## Y₃MgCo (space group P-1)
r2SCAN results
total spin moment per formula unit: 0.00 μB

## TmPd₆Sb (space group Fm-3m)
r2SCAN results
remark: 4f moments left out
net moment per formula unit: 0.00 μB

## ScCoAl₄Si (space group P4/mmm)
r2SCAN results
net moment per formula unit: 0.00 μB

## Hf₃Ru₂ (space group P4/mmm)
r2SCAN results
total magnetic moment: 0.00 μB per formula unit

## ZrBi (space group Cmcm)
r2SCAN results
net moment per formula unit: 0.00 μB

## Ta₂Nb₃Re₅ (space group P4/mmm)
r2SCAN results
magnetic moment per formula unit: 0.00 μB

## HoTcAl (space group Imma)
PBEsol results
remark: 4f moments left out
net magnetic moment: 0.00 μB per formula unit

## Lu₂O₃ (lutetia) (space group R-3c)
r2SCAN results
magnetic moment: 0.00 μB/formula unit

## Bi₂MnO₃F₃ (space group P2₁)
r2SCAN+rVV10 results
net magnetic moment: 0.00 μB per formula unit

## Bi₃SbTe₃ (space group R3m)
r2SCAN+rVV10 results
net magnetisation: 0.00 μB per formula unit

## monoclinic Cu₂SiS₃ (space group Cc)
r2SCANh results
magnetic moment: 0.00 μB/formula unit

## Ag6MnO4 (space group P63mc)
HSE06 results
remark: another spin order may be lower
net magnetic moment: 2.16 μB per formula unit